zinc blende GaSb in F4̄3m, no. 216, -3% strain applied along the [001] axis
functional: PBEsol
calculated density: 5.633 g/cm3
average nearest-neighbour interatomic distance: 2.638 angstrom
minimum first-shell distance around Ga: 2.638 angstrom
distance from Ga to its farthest first-shell neighbor: 2.638 angstrom
average strain perpendicular to the loading direction: 1.060 %
lab value: unstrained GaSb (sphalerite, F-43m): density 5.619 g/cm³

mercury cadmium oxide (HgCdO₂) in C2/m, no. 12
functional: r2SCAN+rVV10
calculated density: 9.52 g/cm3
decomposition energy (negative if stable): -13 meV/atom
cohesive energy: 2.84 eV atom⁻¹

Pb₅S₂I₆ in C2/m, no. 12
functional: r2SCAN+rVV10
calculated density: 6.65 g/cm3
decomposition energy (negative if stable): -2 meV/atom
cohesive energy: 3.06 eV atom⁻¹
lab value: density 6.79 g/cm³ (X-ray density)

MnAs₂O₆ in P3̄1m, no. 162
functional: r²SCAN
calculated density: 5.32 g/cm3
decomposition energy (negative if stable): -15 meV/atom
cohesive energy: 4.42 eV atom⁻¹

ZrV₂O₆Br₂ in P3̄m1, no. 164
functional: r²SCAN
calculated density: 3.61 g/cm3
decomposition energy (negative if stable): 25 meV/atom
cohesive energy: 5.64 eV atom⁻¹

lanthanum copper thorium oxide (La₃Cu₄ThO₁₂) in Im3̄, no. 204
functional: r²SCAN
calculated density: 7.96 g/cm3
decomposition energy (negative if stable): 88 meV/atom
cohesive energy: 5.69 eV atom⁻¹
electronic DOS g(EF): 0.21 per eV per atom

cesium sodium holmium fluoride (Cs₂NaHoF₆) in Fm3̄m, no. 225
functional: PBE
calculated density: 4.86 g/cm3
decomposition energy (negative if stable): -42 meV/atom

quaternary Heusler VFeCoSi
functional: r²SCAN
calculated density: 7.27 g/cm3
decomposition energy (negative if stable): 32 meV/atom
cohesive energy: 5.10 eV atom⁻¹
electronic DOS g(EF): 0.29 per eV per atom

barium strontium iodide (BaSrI₄) in Pmn2₁, no. 31
functional: r2SCAN+rVV10
calculated density: 5.02 g/cm3
decomposition energy (negative if stable): 13 meV/atom
cohesive energy: 3.67 eV atom⁻¹

Hf₂GeO₆ in C2/c, no. 15
functional: r²SCAN
calculated density: 9.21 g/cm3
decomposition energy (negative if stable): 81 meV/atom
cohesive energy: 6.81 eV atom⁻¹

Eu₂SiSe₄ in I4̄2d, no. 122
functional: r2SCAN+rVV10
calculated density: 4.91 g/cm3
decomposition energy (negative if stable): 86 meV/atom
cohesive energy: 4.40 eV atom⁻¹

Cs₂ZrI₃Cl₃ in R3m, no. 160
functional: r2SCAN+rVV10
calculated density: 4.07 g/cm3
decomposition energy (negative if stable): 28 meV/atom
cohesive energy: 3.67 eV atom⁻¹

Zr3N2S2Cl2 in P-3m1
functional: r2SCAN+rVV10
calculated density: 4.17 g/cm3
decomposition energy (negative if stable): 6 meV/atom
cohesive energy: 6.09 eV atom⁻¹

Cd₂ZnTeO₆ in P2₁/c, no. 14
functional: r²SCAN
calculated density: 7.37 g/cm3
decomposition energy (negative if stable): 26 meV/atom
cohesive energy: 3.64 eV atom⁻¹

titanium beryllium carbide (TiBeC) in P4/nmm, no. 129
functional: PBE
calculated density: 4.40 g/cm3
decomposition energy (negative if stable): 196 meV/atom
cohesive energy: 6.01 eV atom⁻¹
electronic DOS g(EF): 0.24 per eV per atom

CdZn(CO₃)₂ in R3̄, no. 148
functional: r²SCAN
calculated density: 4.77 g/cm3
cohesive energy: 5.02 eV atom⁻¹

In2O(PO4) in P-1
functional: r²SCAN
calculated density: 5.64 g/cm3
decomposition energy (negative if stable): -16 meV/atom
cohesive energy: 4.90 eV atom⁻¹

double perovskite LiLa₂ReO₆
functional: r²SCAN
calculated density: 7.53 g/cm3
decomposition energy (negative if stable): 35 meV/atom
cohesive energy: 6.26 eV atom⁻¹

Pb2CuF6 in Cmce
functional: r²SCAN
calculated density: 7.98 g/cm3
decomposition energy (negative if stable): -12 meV/atom
cohesive energy: 3.97 eV atom⁻¹

KVO3 in Pbcm
functional: r2SCAN+rVV10
calculated density: 3.02 g/cm3
decomposition energy (negative if stable): -21 meV/atom
cohesive energy: 5.45 eV atom⁻¹
lab value: density 2.848 g/cm³ (orthorhombic, calculated from measured cell, X-ray density)

Ba2SbBSe5 in P21/m
functional: r2SCAN+rVV10
calculated density: 4.88 g/cm3
decomposition energy (negative if stable): 48 meV/atom
cohesive energy: 4.21 eV atom⁻¹

Gd2TeSe2 in Immm
functional: r2SCAN+rVV10
calculated density: 6.10 g/cm3
decomposition energy (negative if stable): 32 meV/atom
cohesive energy: 5.26 eV atom⁻¹

fluorite-type PbO₂
functional: PBE
calculated density: 10.05 g/cm3
decomposition energy (negative if stable): 110 meV/atom
cohesive energy: 3.75 eV atom⁻¹
electronic DOS g(EF): 0.20 per eV per atom
lab value: PbO2 (P42/mnm): cohesive energy 232 kcal/mol; PbO2 (tetragonal, P42/mnm): density 9.38 g/cm³

calcium lutetium nickel germanide (CaLu₃Ni₂Ge₆) in P6/mmm, no. 191
functional: r²SCAN
calculated density: 8.09 g/cm3
decomposition energy (negative if stable): 25 meV/atom
cohesive energy: 4.66 eV atom⁻¹
electronic DOS g(EF): 0.27 per eV per atom

lutetium chromium silicide (LuCr₂Si₂) in I4/mmm, no. 139
functional: r²SCAN
calculated density: 6.85 g/cm3
decomposition energy (negative if stable): -67 meV/atom
cohesive energy: 4.65 eV atom⁻¹
electronic DOS g(EF): 0.43 per eV per atom

tungsten molybdenum carbide (W₄Mo₄C₃) in P2/m, no. 10
functional: r²SCAN
calculated density: 13.30 g/cm3
decomposition energy (negative if stable): 113 meV/atom
cohesive energy: 7.01 eV atom⁻¹
electronic DOS g(EF): 0.60 per eV per atom

manganese tin fluoride (MnSn₂F₆) in Ccc2, no. 37
functional: r²SCAN
calculated density: 4.89 g/cm3
decomposition energy (negative if stable): 31 meV/atom
cohesive energy: 4.20 eV atom⁻¹

barium indium antimonide (BaIn₂Sb₂) in P6₃/mmc, no. 194
functional: r²SCAN
calculated density: 5.64 g/cm3
decomposition energy (negative if stable): -19 meV/atom
cohesive energy: 3.07 eV atom⁻¹
electronic DOS g(EF): 0.00 per eV per atom

lithium manganese arsenide (Li₃Mn₆As₅) in Imm2, no. 44
functional: r²SCAN
calculated density: 4.43 g/cm3
cohesive energy: 3.31 eV atom⁻¹
electronic DOS g(EF): 0.19 per eV per atom

Os3Ir2Be3B in Amm2
functional: r²SCAN
calculated density: 16.48 g/cm3
cohesive energy: 6.52 eV atom⁻¹
electronic DOS g(EF): 0.47 per eV per atom

Zr-Cd-Al compound ZrCd₂Al in Fm3̄m, no. 225
functional: PBEsol
calculated density: 7.268 g/cm3
average nearest-neighbour interatomic distance: 2.942 angstrom
a-axis lattice constant: 6.793 angstrom
⟨d⟩ from the Cd site to its 8 NNs: 2.942 angstrom

strontium cadmium germanide (SrCd₂Ge₂) in I4/mmm, no. 139
functional: r²SCAN
calculated density: 6.35 g/cm3
decomposition energy (negative if stable): 16 meV/atom
cohesive energy: 2.70 eV atom⁻¹
electronic DOS g(EF): 0.40 per eV per atom
lab value: density 6.28 g/cm³ (ThCr2Si2 type, X-ray density, X-ray diffraction)